Simulation summary

At the HSE06 level, Ba$_3$Lu$_2$O$_6$ (I4/mmm) shows a calculated E$_g$ of 3.89 eV.
According to PBEsol, the (11$\bar{2}$0) face of Ge$_3$SeTe$_2$ (P3m1) (4.1 Å slab) has a calculated E$_g$ of 0.44 eV.
At the HSE06 level, MgLa$_2$ (Cmcm) shows a calculated E$_g$ of 0.00 eV.
At the PBEsol+SOC level, InSc$_3$Ag$_2$ (P4/mmm) shows a calculated E$_g$ of 0.00 eV.
According to HSE06, the (101) face of EuRu$_2$As$_2$ (I4/mmm) (7.7 Å slab) has a calculated E$_g$ of 0.00 eV.
According to HSE06, Ba$_2$CeMnS$_5$ (Cmc2$_1$) has a calculated E$_g$ of 1.52 eV.
According to GW (G0W0@PBE), AlBN$_2$ (P$\bar{4}$m2) (+3% (110) biaxial strain) has a calculated E$_g$ of 3.77 eV.
At the r2SCAN level, Y2Cu3Zn (Fmmm) shows a calculated E$_g$ of 0.00 eV.